{"compound": "CuSiSO2", "space_group": "Pmc2_1", "method": "PBEsol+DMFT", "linear specific heat coefficient γ [mJ/(mol K²)]": 3.625}
{"compound": "SrEu2NpO6", "space_group": "C2/m", "method": "r2SCAN+U", "N(E_F) [per eV per atom]": 1.03, "bare Sommerfeld coefficient [mJ/(mol K²)]": 24.2, "mass density [g/cm³]": 7.44, "DOS(E_F) (with SOC) [per eV per atom]": 1.17}
{"compound": "Y2RhIrB2N2", "space_group": "P-4m2", "method": "r2SCAN", "ΔE_hull [meV/atom]": 0.0, "atomisation energy per atom [eV per atom]": 6.64, "N(E_F) [per eV per atom]": 0.17, "bare Sommerfeld coefficient [mJ/(mol K²)]": 3.28, "mass density [g/cm³]": 8.48, "formation energy E_f calculated with spin–orbit coupling (SOC) [eV per atom]": -1.297}
{"compound": "Sr3SnBi4", "space_group": "Pmn2_1", "method": "r2SCAN+rVV10", "ΔE_hull [meV/atom]": 103, "atomisation energy per atom [eV per atom]": 3.12, "N(E_F) [per eV per atom]": 0.53, "bare Sommerfeld coefficient [mJ/(mol K²)]": 9.92, "mass density [g/cm³]": 7.56, "formation energy E_f calculated with spin–orbit coupling (SOC) [eV per atom]": -0.700}
{"compound": "Cr3Pd", "space_group": "Pm-3n", "method": "PBEsol+DMFT", "linear specific heat coefficient γ [mJ/(mol K²)]": 20.884}
{"compound": "V4SiSe4S4", "space_group": "F-43m", "method": "r2SCAN", "vibrational entropy at 50 K [J/(mol K)]": 25, "vibrational entropy at 100 K [J/(mol K)]": 98, "vibrational entropy at 200 K [J/(mol K)]": 243, "vibrational entropy at 298 K [J/(mol K)]": 352, "vibrational entropy at 600 K [J/(mol K)]": 566, "vibrational entropy at 1000 K [J/(mol K)]": 728}
{"compound": "Pb2NiN2", "space_group": "I4/mmm", "system": "same cell size and shape as Ca2NiN2", "method": "PBEsol+DMFT", "linear specific heat coefficient γ [mJ/(mol K²)]": 6.380}
{"compound": "NbTeSe4", "space_group": "C2/c", "method": "r2SCAN+rVV10", "ΔE_hull [meV/atom]": 70, "atomisation energy per atom [eV per atom]": 3.82, "N(E_F) [per eV per atom]": 0.39, "bare Sommerfeld coefficient [mJ/(mol K²)]": 5.46, "mass density [g/cm³]": 5.90, "formation energy E_f calculated with spin–orbit coupling (SOC) [eV per atom]": -0.473}
{"compound": "FeIr7", "space_group": "Fm-3m", "method": "PBEsol+DMFT", "remark": "not the ground state", "linear specific heat coefficient γ [mJ/(mol K²)]": 26.472}
{"compound": "Ni2Zn3", "space_group": "P4/mmm", "method": "r2SCAN", "ΔE_hull [meV/atom]": 39, "atomisation energy per atom [eV per atom]": 2.94, "N(E_F) [per eV per atom]": 0.42, "bare Sommerfeld coefficient [mJ/(mol K²)]": 4.95, "mass density [g/cm³]": 8.65}
{"compound": "RbGdSe2", "space_group": "R-3m", "method": "r2SCAN+rVV10", "vibrational entropy at 50 K [J/(mol K)]": 26.0, "vibrational entropy at 100 K [J/(mol K)]": 71.2, "vibrational entropy at 200 K [J/(mol K)]": 132.4, "vibrational entropy at 298 K [J/(mol K)]": 170.4, "vibrational entropy at 600 K [J/(mol K)]": 239.2, "vibrational entropy at 1000 K [J/(mol K)]": 290.0}
{"compound": "Co4Pd3Ni", "space_group": "Immm", "method": "PBEsol+DMFT", "linear specific heat coefficient γ [mJ/(mol K²)]": 241.28}